DFT results

Cu3Ir4O12 [#204] by r²SCAN+U → N(EF) including spin-orbit coupling 0.46 per eV per atom
YAg2SbS4 [#10] by r2SCAN meta-GGA → elastic stiffness constant C46 -8.8 GPa
NbWO4 [#109] by r²SCAN+U → shear modulus μ 78 GPa, elastic modulus 210 GPa
Ca2Ga3Sn [#8] by r2SCAN meta-GGA → ε2^inter(3 eV) 18, ε2^inter(5 eV) 4.7
Zn2NBr [#33], (100) facet, 6.2-Å-thick slab by SOGGA → CBM depth below vacuum 3.51 eV
Pd4Cu3Ga [Cmmm], Cmmm order with 42% unlike pairs by PET-MAD-S 1.6 (machine-learned potential) → isotropic aggregate VS 1.881 km/s, θD^el 265.6 K
MoRuCu [#107], keeping the TaRuCu lattice by HSE06 hybrid DFT → N(E) within ~0.2 eV of EF 0.878 states/eV per atom, mean Fermi velocity ⟨vF⟩ 2.836 10⁵ m/s
PbNb2O6 [C2/m], +3% biaxial strain in the (001) plane by r2SCAN meta-GGA → lowest zone-center optical phonon frequency (negative if imaginary) 44.40 1/cm
Sr4BiAsO [#107], evaluated at temperature T = 600 K by r²SCAN+rVV10 → size of cubic forces relative to harmonic forces in per cent for classical thermal motion 24, four-phonon percentage of the total scattering rate of heat-carrying phonons 18, coherence contribution to lattice thermal conductivity in percent 17
CdZnS2 [#31] by r2SCAN meta-GGA → Raman shift of the strongest line 317 1/cm, strongest Raman peak area as % of total spectral area 28, absolute Raman scattering efficiency of the strongest line 66 ×10⁻⁹ per cm per sr, summed Raman efficiency ΣS_i (all peaks) 240 ×10⁻⁹ per cm per sr, mean optical dielectric constant 5.44
TaWB2 [Pmc21] by r2SCAN meta-GGA → nearest-neighbour B–B distance 1.87 Å, nearest-neighbour bond length d(W–B) 2.34 Å, nearest-neighbour bond length d(Ta–B) 2.35 Å
Mg2SnGeP4 [#82] by r2SCAN meta-GGA → bulk-to-shear modulus ratio 2.08, longitudinal speed of sound 5.85 km/s, shear-wave speed cs 3.17 km/s, average elastic wave velocity vm 3.53 km/s, Debye temperature 367 K, minimum lattice thermal conductivity κ_min 0.83 W/mK
Co7Ni [#225] by r2SCAN meta-GGA → reflectivity (450 nm) 57 %, reflectivity (550 nm) 62 %, reflectivity (633 nm) 64 %, reflectivity (650 nm) 64 %
LiZn(111) deposited on Bi2Te3(0001) by r²SCAN+rVV10 (remark: this method failed a lab check: work of separation) → interface separation energy 0.91 J/m²
InZrCu4 [F-43m] by DFT (PBEsol) → lowest zone-center optical phonon frequency (negative if imaginary) 101.1 1/cm
RbCdZrF7 [Cmcm], electrons by HSE06 + SOC → Seebeck coefficient α for a doping density of 1e+18/cm³ at 900 K -572 uV/K, Seebeck coefficient α for a doping density of 1e+19/cm³ at 900 K -375 uV/K, Seebeck coefficient α for a doping density of 1e+20/cm³ at 900 K -188 uV/K
rock-salt NbN(100) deposited on AlAs(110) by r²SCAN+rVV10 → minimum distance across the interface d_min 1.89 Å, interface dipole potential step ΔV -1.54 eV
CsLi2YI6 [#1] by r²SCAN+rVV10 → formation energy -1.52 eV per atom
Sb3GaP4 [#156] by MACE-MPA-0 (machine-learned potential) → volume 29.8 Å3/atom
SrCeCuTe3 [#63] by r²SCAN+rVV10 → magnitude of CQ(Cu) 4.95 MHz, highest Cu NQR frequency 2.52 MHz
Mo3B2 [P4/mbm] by r2SCAN meta-GGA → 298 K rms displacement ⟨u_c²⟩^(1/2) of molybdenum atoms 0.050 Å, u_rms,⊥c(Mo, 298 K) 0.051 Å, 298 K rms displacement ⟨u_c²⟩^(1/2) of boron atoms 0.064 Å, u_rms,⊥c(B, 298 K) 0.065 Å
Ba2GeO4 [#14] by r2SCAN meta-GGA → volumetric mass density 5.73 g/cc, decomposition energy ΔEd (compound minus competing phases) -64 meV/atom, crystal binding energy relative to isolated atoms 5.48 eV per atom [expt.: Ba2GeO4 (orthorhombic, Pnma): density = 5.71 g/cm³]
CuMgVO4 [Cmcm] by r²SCAN + SOC (remark: The undoped crystal's own electrons and holes change the coefficient by 10 μV/K or more up to 10¹⁸ per cm³ at 900 K, and the second set's often at heavier doping and lower temperature too. Those values hang on the gap, and on giving electrons and holes the same relaxation time. r2SCAN usually makes a gap too narrow. HSE06 gives these bands a gap of 2.62 eV) → undoped Seebeck coefficient at 600 K 373 uV/K, undoped Seebeck coefficient at 900 K 255 uV/K
C10H16Li4N2O10 [P-1] by r²SCAN+rVV10 → effective mass of electrons along the crystallographic c axis 3.5 m0